vertical MoS2/HfNBr heterostructure of monolayers by HSE06 with r2SCAN's spin-orbit shift → calculated lower sheet's gap 2.97 eV, calculated upper sheet's gap 2.07 eV
vertical HfNCl/CdI2 heterostructure of monolayers by HSE06 with r2SCAN's spin-orbit shift → calculated lower sheet's gap 3.12 eV, calculated upper sheet's gap 3.37 eV
vertical HgI2/W0.25Mo0.75S2 heterostructure of monolayers by HSE06 with r2SCAN's spin-orbit shift → calculated lower sheet's gap 2.064 eV, calculated upper sheet's gap 2.560 eV
vertical GaGeTe/PtSeS heterostructure of monolayers by HSE06 with r2SCAN's spin-orbit shift → calculated lower sheet's gap 2.111 eV, calculated upper sheet's gap 1.585 eV
vertical MgI2/WSi2N4 heterostructure of monolayers by HSE06 with r2SCAN's spin-orbit shift → calculated lower sheet's gap 2.73 eV, calculated upper sheet's gap 4.25 eV
vertical MgI2/W0.5Mo0.5Te2 heterostructure of monolayers by HSE06 with r2SCAN's spin-orbit shift → calculated lower sheet's gap 1.29 eV, calculated upper sheet's gap 4.25 eV
vertical CaFI/MoO3 heterostructure of monolayers by HSE06 with r2SCAN's spin-orbit shift (remark: unreliable, as it has next to no gap) → calculated lower sheet's gap 3.04 eV, calculated upper sheet's gap 5.25 eV
HfSSe on PdSe2 by HSE06 with r2SCAN's spin-orbit shift → calculated lower sheet's gap 2.252 eV, calculated upper sheet's gap 1.411 eV
MoSTe on MoSeS by HSE06 with r2SCAN's spin-orbit shift → calculated lower sheet's gap 1.938 eV, calculated upper sheet's gap 1.490 eV